Crystal & Space group & Case & Functional & Remark & Result \\
\hline
calcium platinum germanide (Ca2PtGe3) & P6/mmm & - & r2SCAN & - & highest phonon energy 33 meV \\
VOF3 & P21/c & - & GW (G₀W₀@r2SCAN) & - & theoretical band gap 7.08 eV \\
olivine LiMnPO4 & - & - & revPBE+D3 & D3 may have made this false & theoretical least direct gap 2.63 eV \\
sodium cerium plutonium sulfide (Na3CePu3S8) & R-3m & - & r2SCAN+rVV10 & - & hole mass (in the ab plane) 8.0 m_e \\
orthorhombic Mo2C (101)/trigonal InSiTe3 (0001) & - & - & r2SCAN+rVV10 with HSE06 band edges & this method failed a lab check: a barrier's change between two metals on one substrate & electron barrier 0.07 eV; hole barrier 0.80 eV \\
barium palladium arsenide (Ba3Pd2As2) & Immm & - & r2SCAN+rVV10 & - & unscreened plasma energy of free electrons 1.87 eV; least unscreened plasma energy over polarisations 0.71 eV; lowest plasmon 9.55 eV; sunlight absorbed by an opaque piece 62 %; daylight through a 10 nm film 36 %; width of hyperbolic range 0.27 eV \\
cesium mercury bromide (CsHgBr3) & P3121 & - & r2SCAN+rVV10 & - & elastic constant (C11) 22.2 GPa; elastic constant (C12) 10.0 GPa; elastic constant (C13) 11.2 GPa; elastic constant (C33) 31.9 GPa; elastic constant (C44) 2.8 GPa; elastic constant (C14) 2.0 GPa \\
MgPt2In3 intermetallic & Pmc21 & - & r2SCAN & - & width of hyperbolic range 0.00 eV; mean interband ε2 from 800 to 2500 nm 56 \\
CuYGeS4 & I-4 & - & DD-RSH-CAM & - & theoretical band gap 2.30 eV \\
NaFeGe2O6 pyroxene & - & (001)-oriented surface, thickness t = 7.9 Å & r2SCAN & not the ground state & surface energy 1.24 J/m² \\
In4GeSb2Te & I-42m & electrons & HSE06+SOC & - & Seebeck coefficient at 900 K (doping 1e+18 per cm³) -142 μV/K; Seebeck coefficient at 900 K (doping 1e+19 per cm³) -114 μV/K \\
strontium copper telluride (SrCu2Te2) & I4/mmm & - & optPBE-vdW & - & theoretical smallest direct gap 0.499 eV \\
ordered Ba1.5Sr0.5SnO3 & P-3m1 & hole transport & r2SCAN+SOC & - & Seebeck coefficient at 600 K (doping 1e+18 per cm³) 603 μV/K; Seebeck coefficient at 600 K (doping 1e+19 per cm³) 405 μV/K; Seebeck coefficient at 600 K (doping 1e+20 per cm³) 219 μV/K; Seebeck coefficient at 600 K (doping 1e+21 per cm³) 86 μV/K \\
RbInPo & Cmcm & (001)-oriented surface, thickness t = 5.5 Å & HSE06 & - & surface electron affinity 2.26 eV \\
NiAs-type RhTe (10-10)/orthorhombic Pd3B (010) & - & - & r2SCAN+rVV10 & - & work of separation 1.65 J/m²; shortest distance across 2.54 Å; contact potential 0.39 eV \\
ScHfCoRh intermetallic & F-43m & - & r2SCAN & - & states at Fermi level with spin-orbit coupling 0.35 per eV per atom; cohesive energy with spin-orbit coupling 5.66 eV/atom \\